1. WSe2 [P-6m2], holes: r2SCAN + SOC (remark: The undoped crystal's own electrons and holes change the coefficient by 10 μV/K or more up to 10¹⁸ per cm³ at 900 K, and the second set's often at heavier doping and lower temperature too. Those values hang on the gap, and on giving electrons and holes the same relaxation time. r2SCAN usually makes a gap too narrow. HSE06 gives these bands a gap of 1.42 eV) maximum S²σ/τ at 300 K for abs(S) ≥ 100 μV/K 9.5 ×10¹⁰ W/(m K² s)
2. BaCa2Al [P4/mmm]: r2SCAN R(450 nm) 52 %, R(550 nm) 53 %, R(633 nm) 57 %, R(650 nm) 58 %
3. diamond-cubic Ge [Fd-3m], pair made of an interstitial H atom and substitutional In: r2SCAN binding energy E_b for In_Ge[-1] + H_i[+1] ⇌ (In_Ge-H_i)[0] (isolated defects minus complex) 0.64 eV
4. NbCo2B2 [P21/m]: r2SCAN absorptive part ε_2 of the interband dielectric function averaged from 800 to 2500 nm 39
5. CsZnAlAs2 [Cmme]: r2SCAN+rVV10 bulk modulus K 25 GPa
6. Ba2InGe3 [Cm]: r2SCAN stiffness coefficient c44 22.0 GPa, stiffness coefficient c55 23.6 GPa, stiffness coefficient c66 44.5 GPa, stiffness coefficient c15 -0.7 GPa, stiffness coefficient c25 -1.4 GPa, stiffness coefficient c35 -7.6 GPa
7. Ca2CuFeO3Se [P4/nmm]: r2SCAN rigidity modulus 51.3 GPa, tensile modulus 132 GPa, ν 0.29, density ρ 4.81 g/cm^3, bulk modulus 102 GPa, universal anisotropy index A^U 0.15
8. Ge3SeS2 [P21/m], Se vacancy: HSE06 (0/+1) CTL above the VBM 0.06 eV, (0/+1) CTL below the CBM 0.84 eV
9. Cu2CdSnTeSe3 [Cm], Al on Sn's site, in the growth that favours it most: r2SCAN+rVV10 with HSE06 band edges energy of formation for net charge 0 with the electron chemical potential at the VBM 0.69 eV, energy of formation for net charge -1 with the electron chemical potential at the VBM 0.73 eV
10. Ag2WBr6 [R-3], -0.75% biaxial strain in the (0001) plane: rev-vdW-DF2 volume per atom 26.8 A^3/atom
11. Y3RhSn3 [C2/m]: r2SCAN DOS at the Fermi level (SOC included) 0.58 per eV per atom
12. TaS2 [R-3m], Br-on-S substitution (site 2 of 2), 1 in 16: r2SCAN+D3(BJ) substitutional energy 0.25 eV